According to DFT (r2SCAN), SrPdAs (space group I4_1md, tetragonal) has an electrons per atom (filled shells, Pd 4d) of 9.4, a band centre from the Fermi level (filled shells, Pd 4d) of -3.01 eV, an electrons per atom (filled shells, As 4s) of 1.7, a band centre from the Fermi level (filled shells, As 4s) of -10.91 eV, an electrons per atom (filled shells, As 4p) of 4.2 and a band centre from the Fermi level (filled shells, As 4p) of -2.68 eV. At the DFT (r2SCAN) level, Ti5Ir6In (space group Cmmm, orthorhombic) shows an electrons per atom (filled shells, Ti 3d) of 2.8, a band centre from the Fermi level (filled shells, Ti 3d) of -2.94 eV, an electrons per atom (filled shells, Ir 5d) of 8.0, a band centre from the Fermi level (filled shells, Ir 5d) of -3.52 eV, an electrons per atom (filled shells, In 5s) of 1.2 and a band centre from the Fermi level (filled shells, In 5s) of -7.27 eV. According to DFT (r2SCAN), CaZr2TeO8 (space group Cmmm, orthorhombic) has an electrons per atom (filled shells, Zr 4d) of 1.7, a band centre from the valence band top (filled shells, Zr 4d) of -3.16 eV, an electrons per atom (filled shells, Te 5s) of 0.7, a band centre from the valence band top (filled shells, Te 5s) of -9.54 eV, an electrons per atom (filled shells, Te 5p) of 1.2 and a band centre from the valence band top (filled shells, Te 5p) of -5.62 eV. At the r2SCAN+rVV10 level, HfSeS (space group P21/m) shows an electrons per atom (filled shells, Hf 5d) of 2.6, an electrons per atom (filled shells, Se 4p) of 4.5, a band centre from the valence band top (filled shells, Se 4p) of -2.31 eV, an electrons per atom (filled shells, S 3p) of 4.6 and a band centre from the valence band top (filled shells, S 3p) of -2.92 eV. At the DFT (r2SCAN) level, SrYAgSn (space group F-43m) shows an electrons per atom (filled shells, Y 4d) of 2.0, a band centre from the Fermi level (filled shells, Y 4d) of -2.25 eV, an electrons per atom (filled shells, Ag 4d) of 9.9, a band centre from the Fermi level (filled shells, Ag 4d) of -5.21 eV, an electrons per atom (filled shells, Sn 5s) of 1.5 and a band centre from the Fermi level (filled shells, Sn 5s) of -7.69 eV. According to DFT (r2SCAN), SrEuCu2Sn4 (space group Amm2, orthorhombic) has an electrons per atom (filled shells, Sn 5s) of 1.5, a band centre from the Fermi level (filled shells, Sn 5s) of -7.54 eV, an electrons per atom (filled shells, Sn 5p) of 3.0 and a band centre from the Fermi level (filled shells, Sn 5p) of -2.76 eV. At the DFT (r2SCAN) level, BaScO2F (space group P4/mmm, tetragonal) shows an electrons per atom (filled shells, Ba 5p) of 5.9, a band centre from the valence band top (filled shells, Ba 5p) of -11.55 eV, an electrons per atom (filled shells, Sc 3d) of 1.2, a band centre from the valence band top (filled shells, Sc 3d) of -2.99 eV, an electrons per atom (filled shells, O 2p) of 5.2 and a band centre from the valence band top (filled shells, O 2p) of -1.77 eV. At the r2SCAN+rVV10 level, C22H20N2O8 (space group P-1, triclinic) shows an electrons per atom (filled shells, N 2p) of 3.8 and a band centre from the valence band top (filled shells, N 2p) of -8.21 eV.